Computed values

Calculations on Br2Cl4Cs2S (space group I4/mmm) with r2SCAN yield a cell volume V (Z = 2) of 571.0 Å³ and a volume per atom of 31.72 Å³. Calculations on Al2STe2 (space group I41md) with MS-PBEl yield a cell volume V of 707.1 Å³ and a number of atoms in the cell of 20. With r²SCAN+rVV10, we obtain for BaBi2O24Ru8 (space group P21/m) a cell volume V of 936.6 Å³, a number of atoms in the cell of 70 and a volume per atom of 13.38 Å³. Calculations on CoAg2Sn4 (space group C2/m) with r²SCAN+rVV10 yield a cell volume V (14 atoms) of 291.7 Å³. Calculations on Ga3Pt (space group Pm-3n) with LDA yield a cell volume V (8 atoms) of 120.3 Å³. Calculations on AgBr3FK2 (space group Amm2) with r²SCAN+rVV10 yield a cell volume V of 388.5 Å³ and a number of formula units Z of 2. Calculations on CFNaO3Zn (space group P-6m2) with SevenNet-l3i5 (machine-learned potential) yield a cell volume V of 82.36 Å³, a number of atoms in the cell of 7 and a volume per atom of 11.77 Å³. With r2SCAN, we obtain for Nb2PdTi (space group F-43m) a cell volume V (Z = 4) of 265.3 Å³ and a volume per atom of 16.58 Å³. With r²SCAN+rVV10, we obtain for F2Pb (space group P63/mmc) a cell volume V of 87.48 Å³, a number of formula units Z of 2 and a volume per atom of 14.58 Å³. Calculations on Hg3S3SeTl2 (space group Cc) with r²SCAN+rVV10 yield a cell volume V (36 atoms) of 935.3 Å³. With r2SCAN, we obtain for CsF2O6RbW2 (space group P1) a cell volume V of 192.8 Å³ and a number of formula units Z of 1. Calculations on CsKSSb2Se3 (space group P1) with LDA yield a cell volume V of 266.2 Å³ and a number of atoms in the cell of 8.